Simulation summary

PET-OMAD-S (machine-learned potential) run on ZrCuSiAs (P4/nmm) finished: volume of the conventional unit cell (8 atoms) = 126.0 Å³
HSE06 hybrid DFT run on ZrCuGe2 (P4/nmm) finished: unit cell volume (8 atoms) = 131.8 Å³
r2SCAN meta-GGA run on CoZnGa₂ (P4₂/mnm) finished: conventional cell volume = 241.0 Å³, number of formula units Z = 4
DFT (PBEsol) run on Pb3LaTa3O12 (R3m) finished: unit cell volume (hexagonal axes) = 749.2 Å³, number of atoms in the cell = 57
MS1 run on SnS₂ (tin disulfide) (Pnnm) finished: conventional cell volume (6 atoms) = 162.3 Å³
r2SCAN meta-GGA run on ZrCuSn₂ (P4/nmm) finished: cell volume V (8 atoms) = 160.6 Å³
r2SCAN+rVV10 run on BaBiAlSe₄ (P2₁/m) finished: cell volume (14 atoms) = 402.8 Å³
DFT-LDA run on Hf₄GaAlC₂ (P6̄m2) finished: conventional cell volume = 125.6 Å³, number of formula units Z = 1